We ran r2SCAN on the La-Ag-Zn compound La₂Ag₃Zn (#25) and found that its C11 is 54.4 GPa, its C12 is 43.4 GPa, its C13 is 47.3 GPa, its C22 is 110 GPa, its C23 is 66.8 GPa and its C33 is 108 GPa.
We ran r2SCAN+rVV10 on C₉H₁₂O₈Zn (#2) and found that its C24 is -2.2 GPa, its C25 is -0.4 GPa, its C26 is -3.4 GPa, its C34 is -6.1 GPa, its C35 is -14.9 GPa and its C36 is -1.7 GPa.
When BeSnAsP (#9) is calculated with r2SCAN, the C44 is 61.9 GPa, the C55 is 62.1 GPa, the C66 is 36.4 GPa, the C15 is -0.8 GPa, the C25 is 0.8 GPa and the C35 is -0.3 GPa.
We ran r2SCAN+U on MnSb2O6Se (C2/c) and found that its C46 is -13.2 GPa.
When Rb2KRhF6 (Fm-3m) is calculated with r2SCAN, the C11 is 101 GPa, the C12 is 13.5 GPa and the C44 is 7.6 GPa.
When Y4Ni3Pt (Pmm2) is calculated with r2SCAN, the C44 is 40.9 GPa, the C55 is 32.8 GPa and the C66 is 27.0 GPa.
When C₁₆H₁₀AgClN₂O₄ (#7) is calculated with r2SCAN+rVV10, the C46 is -3.2 GPa.
When Ba2CoCl6 (P21/c) is calculated with r2SCAN+U+rVV10, the C44 is 13.9 GPa, the C55 is 11.5 GPa, the C66 is 22.7 GPa, the C15 is 5.3 GPa, the C25 is -2.8 GPa and the C35 is -3.1 GPa.